DFT results

MoP2 (molybdenum diphosphide) in Cmc21, (010) slab, 11.1 Å thin film; PBEsol; average nearest-neighbor distance 2.264 angstrom; slab thickness between the outermost nuclei 10.07 angstrom; shortest interatomic distance d_min 2.150 angstrom
chalcopyrite silver gallium ditelluride, at the lattice parameters of AgInTe2; PBEsol; average nearest-neighbor distance 2.753 angstrom; average of the 4 shortest interatomic distances from the Ga site 2.726 angstrom
Li2AgAl in F-43m, at the lattice parameters of Li2AgIn; PBEsol; average nearest-neighbor distance 2.796 angstrom; average of the 8 shortest interatomic distances from the Al site 2.796 angstrom
ScH2 (scandium(II) hydride) in Fm-3m, at the lattice parameters of TiH2; PBEsol; average nearest-neighbor distance 1.895 angstrom; average of the 8 shortest interatomic distances from the Sc site 1.895 angstrom
β-cristobalite silicon dioxide in I-42d, (110)-plane biaxial strain: -4.5%, cell clamped out of plane; r²SCAN; average nearest-neighbor distance 1.611 angstrom; minimum first-shell coordination distance d_min of O 1.611 angstrom; longest O–X distance (X = first-shell neighbor) 1.611 angstrom
hexagonal trisodium phosphide in P63/mmc, (0001)-plane biaxial strain: +2%, cell clamped out of plane; PBEsol; average nearest-neighbor distance 2.881 angstrom; minimum first-shell coordination distance d_min of Na 2.876 angstrom; longest Na–X distance (X = first-shell neighbor) 3.260 angstrom
CsAu (caesium auride) in Pm-3m, (110)-plane biaxial strain: +2.4%, cell clamped out of plane; PBEsol; average nearest-neighbor distance 3.623 angstrom; minimum first-shell coordination distance d_min of Au 3.623 angstrom; longest Au–X distance (X = first-shell neighbor) 3.680 angstrom
CaMg2Sb2 in P-3m1, (0001)-plane biaxial strain: -1.5%, cell clamped out of plane; PBEsol; average nearest-neighbor distance 2.888 angstrom; minimum first-shell coordination distance d_min of Sb 2.811 angstrom; longest Sb–X distance (X = first-shell neighbor) 3.194 angstrom
LuNi4As2(001) surface in P42/mnm, 5.6 Å thin film; PBEsol; average nearest-neighbor distance 2.375 angstrom; slab thickness between the outermost nuclei 4.026 angstrom; shortest interatomic distance d_min 2.268 angstrom
RuNiAl2 in P4/mmm, at the lattice parameters of RuNiSi2; PBEsol; average nearest-neighbor distance 2.472 angstrom; average of the 14 shortest interatomic distances from the Al site 2.641 angstrom
ZnGeN2 (zinc germanium dinitride) in P-6m2, at the lattice parameters of ZnSiN2; PBE+D3(BJ); average nearest-neighbor distance 1.830 angstrom; average of the 3 shortest interatomic distances from the Ge site 1.830 angstrom
omega-phase titanium, +2.25% shear deformation between [11-20] and [0001]; PBEsol; average nearest-neighbor distance 2.671 angstrom; minimum first-shell coordination distance d_min of Ti 2.607 angstrom; longest Ti–X distance (X = first-shell neighbor) 2.983 angstrom
δ-titanium dihydride, (001)-plane biaxial strain: -4.5%, cell clamped out of plane; PBEsol; average nearest-neighbor distance 1.838 angstrom; minimum first-shell coordination distance d_min of Ti 1.838 angstrom; longest Ti–X distance (X = first-shell neighbor) 1.838 angstrom
Ga2SeS in P3m1, 2D sheet, 1 layer thick; PBE+D3(BJ); average nearest-neighbor distance 2.411 angstrom; z_max − z_min of the atomic positions 4.727 angstrom; cell length a 3.680 angstrom
RuIr in R-3m, at the lattice parameters of RuNi; PBEsol; average nearest-neighbor distance 2.557 angstrom; average of the 12 shortest interatomic distances from the Ir site 2.572 angstrom
β-gallium(II) selenide in P63/mmc, 2D sheet, 2 ML; r2SCAN+D3(BJ); average nearest-neighbor distance 2.444 angstrom; z_max − z_min of the atomic positions 12.79 angstrom; mean interlayer spacing ⟨d⟩ 8.041 angstrom
InAlSb2 in P-4m2, (001)-plane biaxial strain: -2.25%, cell clamped out of plane; PBEsol; average nearest-neighbor distance 2.675 angstrom; minimum first-shell coordination distance d_min of In 2.765 angstrom; longest In–X distance (X = first-shell neighbor) 2.765 angstrom
BaMg2Sb2 in P-3m1, at the lattice parameters of BaMg2Bi2; PBEsol; average nearest-neighbor distance 3.052 angstrom; average of the 4 shortest interatomic distances from the Sb site 2.936 angstrom
RuCoSi2, (001) film, about 9 Å thick, with Pt for the outermost Ru; PBEsol; average nearest-neighbor distance 2.347 angstrom; z_max − z_min of the atomic positions 7.550 angstrom; dNN between a substituted site and the rest of the film 2.369 angstrom
wurtzite zinc(II) oxide in P63mc, (0001)-plane biaxial strain: +3.6%, cell clamped out of plane; PBEsol; average nearest-neighbor distance 2.017 angstrom; minimum first-shell coordination distance d_min of Zn 2.017 angstrom; longest Zn–X distance (X = first-shell neighbor) 2.021 angstrom
Ga2S2Te in I4/mmm, at the lattice parameters of In2S2Te; PBE; average nearest-neighbor distance 2.844 angstrom; average of the 5 shortest interatomic distances from the Ga site 2.726 angstrom
NbTi3N4 in P4/mmm, at the lattice parameters of HfTi3N4; PBEsol; average nearest-neighbor distance 2.116 angstrom; average of the 6 shortest interatomic distances from the Nb site 2.164 angstrom
rock-salt niobium(IV) carbide in Fm-3m, (111)-plane biaxial strain: +1.6%, cell clamped out of plane; PBEsol; average nearest-neighbor distance 2.249 angstrom; minimum first-shell coordination distance d_min of Nb 2.249 angstrom; longest Nb–X distance (X = first-shell neighbor) 2.249 angstrom
Sc3InAlN5(010) surface in Imm2, 9.0 Å thin film; PBE; average nearest-neighbor distance 2.173 angstrom; slab thickness between the outermost nuclei 6.937 angstrom; shortest interatomic distance d_min 2.080 angstrom